Calculated properties

According to r2SCAN+rVV10, Sc4MgSb4Te (Immm) has a unit cell volume of 509.6 Å³, a number of atoms in the cell of 20 and a volume per atom of 25.48 Å³.

At the r²SCAN level, PaO (Fm-3m) shows a unit cell volume (8 atoms) of 119.1 Å³ and a volume per atom of 14.89 Å³.

According to PET-OMat-S (machine-learned potential), HfVO4 (Cmmm) has a unit cell volume (Z = 2) of 138.4 Å³.

According to MACE-MPA-0 (machine-learned potential), Hf2N2O (P21/m) has a unit cell volume of 124.8 Å³ and a number of atoms in the cell of 10.

According to PET-MAD-S 1.6 (machine-learned potential), YInGa2N4 (Pmmm) has a unit cell volume (Z = 1) of 93.74 Å³ and a volume per atom of 11.72 Å³.

According to GGA-PBEsol, MgAgInTe3 (Cm) has a unit cell volume (Z = 2) of 398.3 Å³ and a volume per atom of 33.19 Å³.

According to r²SCAN, LaTa2Ge2 (I4/mmm) has a unit cell volume of 207.0 Å³ and a number of atoms in the cell of 10.

At the HSEsol level, Rb16K7CuRh8Cl48 (Cm) shows a unit cell volume (160 atoms) of 5066 Å³.

At the r²SCAN level, ZrRh (Cmmm) shows a unit cell volume (Z = 4) of 141.1 Å³.

According to GGA-PBE, Cd6Te3SSe2 (Cm) has a unit cell volume of 771.9 Å³ and a number of formula units Z of 2.

According to r²SCAN, AgZn2 (P63/mmc) has a unit cell volume of 180.2 Å³, a number of atoms in the cell of 12 and a volume per atom of 15.01 Å³.

At the PET-OMat-S (machine-learned potential) level, CaAuZn3 (I4mm) shows a unit cell volume of 200.0 Å³, a number of formula units Z of 2 and a volume per atom of 20.00 Å³.

At the r2SCAN+rVV10 level, Rb2K7Cl9 (Amm2) shows a unit cell volume of 1251 Å³, a number of formula units Z of 2 and a volume per atom of 34.75 Å³.

According to r²SCAN, Sc5CS4 (I4/m) has a unit cell volume (Z = 2) of 336.6 Å³ and a volume per atom of 16.83 Å³.

At the GGA-PBEsol level, Li2SrGeSe2S2 (Fmm2) shows a unit cell volume (Z = 4) of 697.5 Å³ and a volume per atom of 21.80 Å³.

According to DFT-LDA, Y2PS (P4/mmm) has a unit cell volume (Z = 1) of 82.43 Å³.